Simulation summary

formula, symmetry, system, functional, outer atoms move out from slab middle (O) [Å]
LaTaO4 (lanthanum tantalate), C2/c, "(11-1)-oriented surface, terminated by O over La", r2SCAN, 0.00